Q: What does r²SCAN give for Li₆Gd₂UN₆ [P3̄1m, No. 162]?
A: The elastic constant (C11) is 251 GPa, the elastic constant (C12) is 73.7 GPa, the elastic constant (C13) is 55.2 GPa, the elastic constant (C33) is 198 GPa, the elastic constant (C44) is 71.3 GPa and the elastic constant (C15) is 29.2 GPa.

Task: estimate the r²SCAN result for Mg₂IrAl [P6₃/mmc, No. 194].
Answer: resistivity times mean free path along worst axis 13.2 ×10⁻¹⁶ Ω m²

Task: estimate the r²SCAN result for fluorite-type AuGa₂.
Answer: states at the Fermi level per eV per atom of its element (Au 5d) 0.073, states at the Fermi level per eV per atom of its element (Ga 4s) 0.074 and states at the Fermi level per eV per atom of its element (Ga 4p) 0.28

Task: estimate the r²SCAN result for SrPd3Sn2 [P6/mmm].
Answer: interband ε2 (3 eV) 7.3 and interband ε2 (5 eV) 6.2

Q: What does r²SCAN give for SrAgZn₂Si₂ [P3̄m1, No. 164]?
A: The resistivity times mean free path, ρλ (along c) is 15.02 10⁻¹⁶ Ω m².

Q: What does r²SCAN give for ScTaCr₄ [F4̄3m, No. 216]?
A: The electrons per atom (filled shells, Sc 3d) is 1.9, the band centre from the Fermi level (filled shells, Sc 3d) is -1.57 eV, the electrons per atom (filled shells, Ta 5d) is 4.0, the band centre from the Fermi level (filled shells, Ta 5d) is -1.75 eV, the electrons per atom (filled shells, Cr 3d) is 5.2 and the band centre from the Fermi level (filled shells, Cr 3d) is -1.67 eV.

Q: What does PBEsol give for the Heusler ErCu₂In (110) surface (9.2 Å thick layer)?
A: The surface energy is 1.19 J/m2.

Q: What does r²SCAN give for Ba₆SrMg [I4/mmm, No. 139]?
A: The net magnetic moment is 0.00 μB/atom.

Task: estimate the r²SCANh result for orthorhombic Y₂TiO₅ [Pnma, No. 62].
Answer: static dielectric constant 14.2

Q: What does HSE06 give for cadmoselite (CdSe) ([0001], [112̄0] shear strain component = +4.5%)?
A: The mean distance to the nearest neighbour is 2.655 Å, the shortest distance from Se to its first shell of neighbours is 2.655 Å and the longest distance from Se to its first shell of neighbours is 2.666 Å.

Q: What does r²SCAN+rVV10 give for Pd₂CrTe₆ [C2/m, No. 12]?
A: The field gradient Vzz (Pd) is -1.58 ×10²¹ V/m², the field gradient's asymmetry (Pd) is 0.99, the quadrupole coupling size (Pd) is 25.2 MHz, the highest NQR line (Pd) is 6.68 MHz, the field gradient Vzz (Cr) is 0.95 ×10²¹ V/m² and the field gradient's asymmetry (Cr) is 0.09.

Q: What does r²SCAN+rVV10 with HSE06 band edges give for F-43m AlAs(110) on I-42d MgGeAs2(110) (remark: not checked against measurements)?
A: The valence offset (film less substrate) is -0.27 eV and the conduction offset (film less substrate) is 0.19 eV.